Calculated properties

Bi2SnZn (#122) by DFT-PBEsol -> cell volume V 546.0 Å³, number of formula units Z 4
HfNb2Si4Zr (#25) by MACE-MPA-0 (machine-learned potential) -> unit cell volume 134.0 Å³, number of atoms in the cell 8, volume per atom 16.75 Å³
HfTiBS (R3m) by MACE-MPA-0 (machine-learned potential) -> unit cell volume (hexagonal axes, 12 atoms) 176.2 Å³, volume per atom 14.68 Å³
Cd3Te4Zn (#121) by DFT-r2SCAN -> volume of the unit cell 535.1 Å³, number of formula units Z 2, volume per atom 33.44 Å³
TaCo2 (I4/mmm) by DFT-r2SCAN -> cell volume V (6 atoms) 79.92 Å³
Ru2ScSn (#225) by DFT-r2SCAN -> conventional cell volume (16 atoms) 260.5 Å³, volume per atom 16.28 Å³
InO3Sb (#14) by r²SCAN+rVV10 -> unit-cell volume (Z = 4) 282.4 Å³, volume per atom 14.12 Å³
CaLiP (#189) by AM05 -> cell volume (Z = 3) 170.8 Å³, volume per atom 18.98 Å³
H2O3V (#26) by r²SCAN+rVV10 -> cell volume V 99.48 Å³, number of formula units Z 2
Mo5Se8Te2 (#8) by rVV10 -> unit cell volume 673.6 Å³, number of formula units Z 2
AlAuNb (#187) by rev-vdW-DF2 -> volume of the unit cell (Z = 1) 50.95 Å³
B4FeTa2W2 (#12) by DFT-r2SCAN -> conventional cell volume 193.5 Å³, number of atoms in the cell 18
Co4Nb5W (#123) by DFT-r2SCAN -> volume of the unit cell (Z = 1) 146.1 Å³
AcBa2F5S (#129) by DFT-r2SCAN -> unit cell volume (Z = 2) 362.5 Å³
GaIn2O6Sc (#187) by PET-OMat-S (machine-learned potential) -> conventional cell volume (Z = 1) 126.3 Å³
HfI6Ru (#162) by r²SCAN+D3(BJ) -> conventional cell volume (8 atoms) 289.2 Å³
In2Te5 (#87) by PET-OMAD-S (machine-learned potential) -> volume of the conventional unit cell 464.0 Å³, number of atoms in the cell 14
Na3ScTe6U2 (#12) by r²SCAN+rVV10 -> volume of the conventional unit cell 754.8 Å³, number of atoms in the cell 24
CsLi5Nb6O12 (#147) by DFT-r2SCAN -> volume of the conventional unit cell 282.2 Å³, number of formula units Z 1
BiO7PbRe (#148) by r²SCAN+rVV10 -> unit cell volume (hexagonal axes, 60 atoms) 987.6 Å³
CoDy2O14S2Te2 (#2) by r²SCAN+U -> cell volume (Z = 1) 285.2 Å³, volume per atom 13.58 Å³
Co2Ni3Pt (#166) by DFT-r2SCAN -> cell volume (hexagonal axes, 36 atoms) 415.9 Å³
MnSn2Y (#55) by DFT-r2SCAN -> volume of the unit cell (Z = 12) 1112 Å³
BiCo2Pd (#143) by r²SCAN+rVV10 -> cell volume V (24 atoms) 405.1 Å³
Ag2AsCs4P (#38) by rev-vdW-DF2 -> unit-cell volume 576.9 Å³, number of formula units Z 2
LaSiZn (#187) by DFT-HSE06 -> volume of the conventional unit cell (3 atoms) 68.04 Å³
zincite (OZn) by AM05 -> unit cell volume 47.37 Å³, number of atoms in the cell 4
B5Ca2Os2Ru (#5) by DFT-r2SCAN -> unit cell volume 279.2 Å³, number of atoms in the cell 20, volume per atom 13.96 Å³
BaNiAl (P213) by DFT-r2SCAN -> volume of the unit cell 304.7 Å³, number of atoms in the cell 12, volume per atom 25.39 Å³
ordered Pb3P0.5As1.5 (#166) by PET-OMAD-S (machine-learned potential) -> cell volume (hexagonal axes, 30 atoms) 971.8 Å³, volume per atom 32.39 Å³
BP (#187) by DFT (LDA) -> unit cell volume (Z = 2) 61.92 Å³
Br3CaSbSr2 (#123) by DFT-r2SCAN -> conventional cell volume (Z = 1) 254.0 Å³